r2SCAN+rVV10 with HSE06 band edges predicts that Sb(0001) on cubic La2O3(110) (remark: this method failed a lab check: a barrier's change between two metals on one substrate) has an electron barrier of 2.45 eV and a hole barrier of 2.46 eV.

r2SCAN+rVV10 with HSE06 band edges predicts that Rh(111) on Sr3P2O8(0001) (remark: this method failed a lab check: a barrier's change between two metals on one substrate) has an electron barrier of 4.70 eV and a hole barrier of 2.84 eV.